Computed values

| crystal | symmetry | theory | result |
|---|---|---|---|
| cubic Hf-Ti-Mn-Co compound HfTiMnCo | F-43m, No. 216 | r2SCAN meta-GGA | magnitude of the Mn spin magnetic moment with spin-orbit coupling 0.36 μB; magnitude of the Co spin magnetic moment with spin-orbit coupling 1.03 μB |
| orthorhombic RbSr2US5 (rubidium strontium uranium sulfide) | Immm, No. 71 | r2SCAN+rVV10 | magnitude of the U spin magnetic moment with spin-orbit coupling 1.05 μB |
| Eu6UO12 | R-3 | r2SCAN meta-GGA | magnitude of the Eu spin magnetic moment with spin-orbit coupling 5.93 μB; total spin moment M_spin with spin–orbit coupling (SOC) 35.86 μB per formula unit |
| Am2Zr2O7 | Fd-3m | r2SCAN meta-GGA | magnitude of the Am spin magnetic moment with spin-orbit coupling 5.25 μB; total spin moment M_spin with spin–orbit coupling (SOC) 11.70 μB per formula unit |
| K3BiPu2Te6 | C2/m | r2SCAN+rVV10 | magnitude of the Pu spin magnetic moment with spin-orbit coupling 4.79 μB |
| SrBiPuO6 | P-31c | r2SCAN meta-GGA | magnitude of the Pu spin magnetic moment with spin-orbit coupling 1.08 μB |
| rhombohedral Li3NpS3 (lithium neptunium sulfide) | R-3, No. 148 | r2SCAN meta-GGA | magnitude of the Np spin magnetic moment with spin-orbit coupling 3.52 μB |
| monoclinic BiIn2CrS6 (bismuth indium chromium sulfide) | P21/m, No. 11 | r2SCAN+rVV10 | magnitude of the Cr spin magnetic moment with spin-orbit coupling 2.66 μB |
| orthorhombic Cs2PdAuO4 (cesium palladium gold oxide) | Amm2, No. 38 | r2SCAN meta-GGA | magnitude of the Pd spin magnetic moment with spin-orbit coupling 0.32 μB; total spin moment M_spin with spin–orbit coupling (SOC) 0.99 μB per formula unit |
| orthorhombic Ni-Pt-Al compound NiPt6Al2 | Fmmm, No. 69 | r2SCAN meta-GGA | magnitude of the Ni spin magnetic moment with spin-orbit coupling 0.66 μB |
| orthorhombic Hf-Cu-Al compound HfCuAl | Amm2, No. 38 | r2SCAN meta-GGA | magnitude of the Hf spin magnetic moment with spin-orbit coupling 0.44 μB; total spin moment M_spin with spin–orbit coupling (SOC) 0.84 μB per formula unit |
| monoclinic IrWTe4 (iridium tungsten telluride) | Cm, No. 8 | r2SCAN+rVV10 | magnitude of the W spin magnetic moment with spin-orbit coupling 0.55 μB |